Computed values

[PET-OMAD-S (machine-learned potential)] Al2Zn3Ge3N8 in Cmm2, #35: conventional cell volume = 361.3 Å³, number of formula units Z = 2
[r²SCAN] Ru2CaSe5 in Pmn21, #31: unit cell volume (Z = 2) = 325.1 Å³, volume per atom = 20.32 Å³
[PET-MAD-S 1.6 (machine-learned potential)] BiRb2K in F-43m, #216: unit-cell volume = 684.6 Å³, number of atoms in the cell = 16, volume per atom = 42.79 Å³
[r²SCAN+rVV10] NbV2P in Cmcm: cell volume (16 atoms) = 222.4 Å³
[GGA-PBEsol] full-Heusler Ru2TiGe: cell volume = 217.4 Å³, number of formula units Z = 4
[r²SCAN] TiTa2W in P4/mmm: conventional cell volume = 68.88 Å³, number of formula units Z = 1
[r²SCAN] ReNbTi2 in Fm-3m, #225: unit cell volume = 257.3 Å³, number of formula units Z = 4
[r²SCAN+SOC] HgPbSTe in Pmm2, #25: cell volume = 282.6 Å³, number of atoms in the cell = 8
[GGA-PBE] paraelectric SbSI in Pnma: conventional cell volume = 407.9 Å³, number of formula units Z = 4
[HSE] ZnSrF5 in C2/c, #15: cell volume (28 atoms) = 451.1 Å³
[PET-OMat-S (machine-learned potential)] Ga2PdLi in Fm-3m, #225: unit cell volume (16 atoms) = 235.4 Å³
[r²SCAN] Au3Pd2Ca in Cmmm, #65: volume of the unit cell = 212.0 Å³, number of formula units Z = 2
[MACE-MPA-0 (machine-learned potential)] MnZr3Sc3Sb2 in P-62m, #189: cell volume = 197.4 Å³, number of atoms in the cell = 9, volume per atom = 21.93 Å³
[r²SCAN] Y7B in C2/m, #12: conventional cell volume = 2868 Å³, number of formula units Z = 12, volume per atom = 29.88 Å³
[r²SCAN] BaAg2SiTe4 in I-42m: cell volume V (16 atoms) = 517.6 Å³, volume per atom = 32.35 Å³
[MACE-MPA-0 (machine-learned potential)] LaY3C8 in Immm: unit-cell volume = 356.6 Å³, number of formula units Z = 2
[PET-MAD-S 1.6 (machine-learned potential)] CsPbI2Br in P4/mmm: cell volume = 239.2 Å³, number of atoms in the cell = 5, volume per atom = 47.83 Å³
[EAM (force field)] NiCo3 in P63/mmc, #194: unit-cell volume = 88.68 Å³, number of formula units Z = 2, volume per atom = 11.08 Å³
[MACE-MPA-0 (machine-learned potential)] Al8LaMg3 in P3m1, #156: unit cell volume = 236.9 Å³, number of formula units Z = 1
[rVV10] VTe4 in P4/nbm, #125: unit cell volume (10 atoms) = 291.4 Å³
[EAM (force field)] PtCu in Pm-3m: conventional cell volume (2 atoms) = 24.92 Å³
[GGA-PBE] Ge3Si3N8 in P-6, #174: volume of the conventional unit cell = 162.4 Å³, number of formula units Z = 1
[r²SCAN+rVV10] cadmium iodide in R-3m, #166: cell volume V (hexagonal axes, 45 atoms) = 1615 Å³
[r²SCAN] ZnIn4As4Se in R3m: unit cell volume (hexagonal axes) = 824.7 Å³, number of atoms in the cell = 30